Simulation summary

DFT-LDA run on CrCo3 in P63/mmc, (0001) surface, 7.8 Å film (remark: doubtful: it includes the strain energy of another functional's geometry) finished: surface energy σ = 3.26 J/m2
r²SCAN run on Sc4PdAg3 in P4/mmm, (100) surface, ending in half a plane of Sc over PdAg3 finished: surface energy σ = 1.57 J/m2
GGA-PBEsol run on Hf3Co2Pd13Sn2 in C2/m, (110) surface finished: surface energy σ = 1.87 J/m2
vdW-DF-cx run on InBi in Pmmn, (010) surface, 11.3 Å thick (remark: doubtful: it includes the strain energy of another functional's geometry) finished: surface energy σ = 0.54 J/m2
r²SCAN+rVV10 run on Hg3AsSe4I in P63mc, (10-10) surface finished: surface energy σ = 0.53 J/m2
EAM (force field) run on TaNi5 in C2/m, (110) surface, 12.8 Å thick finished: surface energy σ = 2.10 J/m2
HSE run on IrB3 in P63/mmc, (11-20) surface, 4.4 Å thick (remark: doubtful: it includes the strain energy of another functional's geometry) finished: surface energy σ = 2.16 J/m2
HSE run on HgAs2 in P-3m1, (10-11) surface, 8.4 Å film (remark: doubtful: it includes the strain energy of another functional's geometry) finished: surface energy σ = 0.23 J/m2
r²SCAN+rVV10 run on RbLa2InGeTe2 in P63/mmc, (11-20) surface finished: surface energy σ = 0.59 J/m2
r²SCAN run on VB in I41/amd, (112) surface finished: surface energy σ = 3.45 J/m2
r²SCAN+rVV10 run on SbAsSe3 in Pnma, (101) surface finished: surface energy σ = 0.30 J/m2
r²SCAN+rVV10 run on BaPdS2 in Cmcm, (110) surface, top layer Ba, then S finished: surface energy σ = 0.54 J/m2
r²SCAN+rVV10 run on Na9RhSi6O18 in R3, (01-12) surface (remark: may be polar) finished: surface energy σ = 1.05 J/m2
r²SCAN run on half-Heusler HfCoBi in F-43m, (331) surface, spin-unpolarized (remark: may be polar) finished: surface energy σ = 1.77 J/m2
r²SCAN run on CaPt2Al2 in I4/mmm, (103) surface finished: surface energy σ = 1.18 J/m2
r²SCAN+rVV10 run on Ga4SnSb2Se in I-42m, (001) surface, top layer half a layer of Sb, then 2 Ga finished: surface energy σ = 0.90 J/m2